Calculated properties

When GaHg2AgTe4 [I-42m, #121] is calculated with r2SCAN+rVV10, the bulk-to-shear modulus ratio is 3.06, the longitudinal wave speed cL is 3.08 km/s, the shear wave velocity is 1.47 km/s, the average speed of sound is 1.65 km/s, the θ_Debye is 154 K and the minimal lattice thermal conductivity (k_min) is 0.33 W m⁻¹ K⁻¹.
We ran r2SCAN+rVV10 shifted to the HSE06 gap on C4H11NO6P2 [P-1, #2] and found that its n∞ is 1.61, its high-frequency dielectric constant is 2.61, its n at 589 nm is 1.63, its optical anisotropy Δn in the long-wavelength limit is 0.051, its birefringence at a wavelength of 589 nm is 0.052 and its Abbe number Vd is 75.